Simulation summary

## monoclinic InGa2NAsP (Pm, monoclinic), Pm configuration, 56% heteroatomic pairs
rMS-RPBEl results
remark: doubtful: it includes the strain energy of another functional's geometry
energy relative to the Pm order with 67% unlike pairs: -1.087 meV/atom